{"formula": "NdRuAsO", "sg": "P4/nmm", "xc": "HSE06", "mean atomic volume [A^3/atom]": 17.5}
{"formula": "Zr₄BiAsP₂", "sg": "P-6m2", "xc": "r²SCAN", "Bader partial charge averaged over Zr sites [e]": 1.62, "Bader partial charge averaged over Bi sites [e]": -1.15, "Bader partial charge averaged over As sites [e]": -1.49, "Bader partial charge averaged over P sites [e]": -1.91}
{"formula": "GaF3", "sg": "Cmcm", "case": "holes", "xc": "r2SCAN + SOC", "remark": "The holes are so heavy that they may hop rather than move in bands, which the calculation assumes", "(S²σ/τ)_max at room temperature [×10¹⁰ W/(m K² s)]": 6.7, "(S²σ/τ)_max at T = 600 K [×10¹⁰ W/(m K² s)]": 8.6, "(S²σ/τ)_max at T = 900 K [×10¹⁰ W/(m K² s)]": 9.4}
{"formula": "stannite Cu₂HgSnSe₄", "case": "interstitial H atom (Hᵢ)", "xc": "a hydrogen-like model (on r2SCAN's band mass)", "remark": "a hydrogen-like estimate", "donor level below the CBM (HSE06) [eV]": 0.01, "min(ET − EV, EC − ET) for the deepest defect level in HSE06 [eV]": 0.01}
{"formula": "C₁₆H₁₁ClOSe", "sg": "P-1", "xc": "r2SCAN+rVV10 shifted to the HSE06 gap", "optical absorption edge at 1 μm⁻¹ (direct transitions only) [eV]": 3.75, "calculated absorption onset energy minus bandgap [eV]": 0.08, "optical absorption edge at 10 μm⁻¹ (direct transitions only) [eV]": 3.75, "direct contribution to the absorption coefficient at 589 nm [per μm]": 0.00, "theoretical maximum power conversion efficiency of a 0.5 μm thick solar cell from direct absorption [%]": 0.4}
{"formula": "K₃AgMg₂F₉", "sg": "C2/m", "xc": "r²SCAN", "energy above the ground-state hull [meV/atom]": 31, "cohesive energy Ec [eV per atom]": 4.15, "D_calc [g cm⁻³]": 3.57}
{"formula": "Ag₉Li", "sg": "Pmmm", "xc": "PBEsol", "incompressibility [GPa]": 103}
{"formula": "Ba5SrO6", "sg": "C2/m", "case": "O migration by the vacancy mechanism, charge: -2, path: the easiest", "xc": "HSE06 on a learned potential's paths", "migration barrier [eV]": 0.87}
{"formula": "Fr₂TaOCl₅", "sg": "I4mm", "xc": "r2SCAN+rVV10", "Bader partial charge averaged over Fr sites [e]": 0.90, "Bader partial charge averaged over Ta sites [e]": 2.65, "Bader partial charge averaged over O sites [e]": -1.01, "Bader partial charge averaged over Cl sites [e]": -0.69}
{"formula": "Sr₂CdSe₂F₂", "sg": "P-4m2", "xc": "LDA", "remark": "doubtful: it includes the strain energy of another functional's geometry", "formation energy [eV per atom]": -2.55}
{"formula": "CaCd₄O₅", "sg": "I4/m", "xc": "r²SCAN", "incompressibility [GPa]": 141}
{"formula": "La2HfIr4Si3", "sg": "P-4m2", "xc": "r²SCAN", "lanthanum electric field gradient (Vzz) [×10²¹ V/m²]": 7.81, "(Vxx − Vyy)/Vzz at the La site": 0.61, "absolute value of eQV_zz/h at the lanthanum nucleus [MHz]": 38.9, "frequency of the uppermost La NQR line [MHz]": 8.01, "(Vxx − Vyy)/Vzz at the Hf site": 0.00}
{"formula": "Sc₄CuAgGa₂", "sg": "R-3m", "xc": "r²SCAN", "calculated energy gap [eV]": 0.00}
{"formula": "Nb₂W₃Mo₆", "sg": "C2/m", "xc": "r²SCAN", "intraband plasma frequency [eV]": 6.83, "rms Fermi velocity ⟨v_F²⟩^(1/2) [×10⁵ m/s]": 7.78, "product of resistivity and mean free path [×10⁻¹⁶ Ω m²]": 8.68, "plasma frequency along the direction where it is lowest [eV]": 6.38, "maximum plasma frequency [eV]": 7.21, "electrical resistivity times electron mean free path (ρ·λ) for transport along the best axis [×10⁻¹⁶ Ω m²]": 7.49}
{"formula": "Gd(CN₂)F", "sg": "Pnma", "xc": "an estimate of Ce³⁺'s light (r2SCAN+U ΔSCF and a learned potential's force constants)", "remark": "in a strongly distorted host", "estimated Stokes shift for trivalent cerium [eV]": 0.21, "est. emission FWHM per band (Ce³⁺ doublet, 300 K) [meV]": 183}
{"formula": "InPS₄", "sg": "I-4", "xc": "HSEsol", "magnetic moment per atom [μ_B/atom]": 0.00}
{"formula": "TaCrW₂C₃", "sg": "R3m", "case": "at 6 GPa", "xc": "PBEsol", "average DOS within approximately ±0.2 eV of the Fermi level [states/eV per atom]": 0.531}
{"formula": "ScPSe₃S", "sg": "P-1", "xc": "r2SCAN+rVV10", "formation energy [eV per atom]": -0.92}
{"formula": "CuAlF6", "sg": "P-3", "case": "-1.6% biaxial strain in the (0001) plane", "xc": "PBEsol", "remark": "doubtful", "magnetic moment per atom [μ_B/atom]": 0.08}
{"formula": "Ag₂SnSbSe₄", "sg": "I4/mmm", "xc": "r2SCAN+rVV10", "intraband plasma frequency [eV]": 3.84, "rms Fermi velocity ⟨v_F²⟩^(1/2) [×10⁵ m/s]": 5.79, "product of resistivity and mean free path [×10⁻¹⁶ Ω m²]": 19.9, "plasma frequency along the direction where it is lowest [eV]": 3.75, "maximum plasma frequency [eV]": 3.88, "electrical resistivity times electron mean free path (ρ·λ) for transport along the best axis [×10⁻¹⁶ Ω m²]": 19.5}
{"formula": "Rb2SrBeI4Br2", "sg": "Cmc21", "case": "temperature: 300", "xc": "Boltzmann equation in PET-MAD, on a structure that the potential relaxed and DFT didn't", "direction-averaged lattice thermal conductivity at room temperature from the phonon BTE with a machine-learning interatomic potential [W/mK]": 0.26, "κph at room temperature along the most thermally conductive direction, from the BTE using a machine learning potential (MLP) [W/mK]": 0.31, "lattice thermal conductivity along the least conductive direction at room temperature (BTE, machine-learned potential) [W/mK]": 0.22, "lattice thermal conductivity anisotropy ratio κ_max/κ_min at room temperature (BTE, machine-learned potential)": 1.42, "mean lattice contribution to the thermal conductivity at room temperature with all elements monoisotopic (Boltzmann equation, machine-learnt potential) [W/mK]": 0.26, "mean relative phonon linewidth at room temperature (BTE, machine-learning potential) [%]": 7.33}
{"formula": "Mn₇(PO₄)₆", "sg": "P-1", "xc": "r2SCAN+U shifted to the HSE06 gap", "RI at 589 nm (vibration direction 39° from b)": 1.81, "refractive index at 589 nm in a direction 26° from the a axis": 2.10, "n(589 nm) at 20° from c": 2.43}
{"formula": "LaAlO₃", "sg": "Cmcm", "case": "interstitial H atom (Hᵢ), in the growth regime where the defect forms most readily", "xc": "r2SCAN with HSE06 band edges", "formation energy with the Fermi level at midgap [eV]": 0.95}
{"formula": "Ba₄N₂HBr", "sg": "R-3m", "case": "(0001) in-plane biaxial strain of -0.75%", "xc": "vdW-DF3-opt2", "calculated minimum direct band gap [eV]": 1.127}